PET-OMat-S (machine-learned potential) predicts that anti-CdCl2-type Y$_2$C has a unit-cell volume (hexagonal axes) of 206.2 Å³ and a number of atoms in the cell of 9.
PBEsol gives the Mg-Au-Ga compound Mg$_2$Au$_2$Ga (space group Immm, orthorhombic) a cell volume of 185.9 Å³ and a number of formula units Z of 2.